crystal, symmetry, case, method, ΔM_tot per vacancy [μB]
tetragonal PtCdSi, P4/nmm, point defect Vac_{Pt}[0], r2SCAN meta-GGA, 0.00